First-principles data

CrWO4 (C2/m, monoclinic); r2SCAN meta-GGA; surface area fraction of the dominant form on the equilibrium crystal shape: 25 %; average surface energy of the equilibrium crystal shape: 1.687 J m-2; sphericity of the Wulff shape: 0.90
manganese mononitride (MnN) (P4/mmm, tetragonal); r2SCAN meta-GGA; surface area fraction of the dominant form on the equilibrium crystal shape: 70 %